Computed values

Compound & Space group & Theory & Smallest distance between the centers of two waveguides for 532 nm light [nm] \\
\hline
Al$_{2}$Mg$_{3}$N$_{4}$ & C2/c & MPB, on r2SCAN with the gap of HSE06 & 855 \\